Formula; Symmetry; Method; Result
Sr2ZnTeO6; I4/m; MACE-MPA-0 (machine-learned potential); "unit cell volume 263.0 Å³; number of atoms in the cell 20"
Ca3Pd4As4; Pmmm; DFT (r2SCAN); "conventional cell volume 220.6 Å³; number of formula units Z 1"
BeCd3Te3S; Cm; DFT (PBEsol); volume of the conventional unit cell (16 atoms) 449.1 Å³
IrGe; Pnma; r²SCAN+D4; "volume of the unit cell 123.8 Å³; number of atoms in the cell 8; volume per atom 15.48 Å³"
LuZrNO2; Pmma; DFT (r2SCAN); cell volume (Z = 2) 138.3 Å³
PbSi3Ge4; R3m; DFT (PBEsol); unit cell volume (hexagonal axes, 24 atoms) 563.6 Å³
Pb4SnTe5; Immm; DFT (r2SCAN); "unit cell volume 687.6 Å³; number of atoms in the cell 20"
AuAl; R-3m; revPBE+D3(BJ); "cell volume V (hexagonal axes, 6 atoms) 95.58 Å³; volume per atom 15.93 Å³"
KCuCrSe2S; P21/m; DFT (r2SCAN); unit cell volume (12 atoms) 264.0 Å³
K2LiBaCl5; I4/mcm; DFT (PBE); "unit-cell volume (36 atoms) 963.4 Å³; volume per atom 26.76 Å³"
hafnium zirconate; I41/a; DFT (PBEsol); unit cell volume (24 atoms) 262.5 Å³
CaNiBr6; R-3; DFT (LDA); "cell volume V (hexagonal axes, 24 atoms) 598.1 Å³; volume per atom 24.92 Å³"